DFT results

Task: estimate the DFT-r2SCAN result for CaPd2GaSi (P4/nmm).
Answer: average Bader volume of Ca 13.5 Å3, average Bader volume of Pd 22.1 Å3, average Bader volume of Ga 16.9 Å3 and average Bader volume of Si 15.7 Å3

Task: estimate the DFT-r2SCAN result for Sc₈Ge₃SeS₄ (No. 166).
Answer: average Bader volume of Sc 11.1 Å3, average Bader volume of Ge 29.2 Å3, average Bader volume of Se 28.2 Å3 and average Bader volume of S 26.2 Å3

Q: What does r2SCAN+rVV10 give for Rb₂SnTe₅ (No. 140)?
A: The average Bader volume of Rb is 27.6 Å3, the average Bader volume of Sn is 24.2 Å3 and the average Bader volume of Te is 42.5 Å3.

Task: estimate the DFT-r2SCAN result for MnNi₄Ir (No. 65).
Answer: average Bader volume of Mn 9.4 Å3, average Bader volume of Ni 10.8 Å3 and average Bader volume of Ir 17.1 Å3

Task: estimate the DFT-r2SCAN result for FeCo₆ (No. 166).
Answer: average Bader volume of Fe 10.7 Å3 and average Bader volume of Co 11.2 Å3

Q: What does DFT-r2SCAN give for CaYNi2Al4 (Amm2)?
A: The average Bader volume of Ca is 13.7 Å3, the average Bader volume of Y is 16.6 Å3, the average Bader volume of Ni is 27.7 Å3 and the average Bader volume of Al is 14.7 Å3.

Task: estimate the DFT-r2SCAN result for Sr₂LaAl₂O₇ (No. 139).
Answer: average Bader volume of Sr 15.9 Å3, average Bader volume of La 16.3 Å3, average Bader volume of Al 3.1 Å3 and average Bader volume of O 12.8 Å3

Q: What does r2SCAN+rVV10 give for Eu2GaI (P21/m)?
A: The average Bader volume of Eu is 24.5 Å3, the average Bader volume of Ga is 32.1 Å3 and the average Bader volume of I is 43.1 Å3.

Task: estimate the r2SCAN+rVV10 result for C16H30NiO6 (P-1).
Answer: average Bader volume of Ni 8.5 Å3, average Bader volume of H 6.3 Å3, average Bader volume of C 9.0 Å3 and average Bader volume of O 13.9 Å3

Q: What does r2SCAN+rVV10 give for C₁₀H₉BrCuNS (No. 2)?
A: The average Bader volume of N is 10.8 Å3, the average Bader volume of H is 6.2 Å3, the average Bader volume of Cu is 18.3 Å3, the average Bader volume of C is 10.7 Å3, the average Bader volume of S is 26.8 Å3 and the average Bader volume of Br is 36.3 Å3.

Task: estimate the DFT-r2SCAN result for LiGaW2O8 (P2/c).
Answer: average Bader volume of Li 3.2 Å3, average Bader volume of Ga 7.0 Å3, average Bader volume of W 8.9 Å3 and average Bader volume of O 12.6 Å3

Task: estimate the r2SCAN+rVV10 result for Tl₃CuTe₂Se₆ (No. 12).
Answer: average Bader volume of Tl 28.9 Å3, average Bader volume of Cu 13.2 Å3, average Bader volume of Te 23.4 Å3 and average Bader volume of Se 27.8 Å3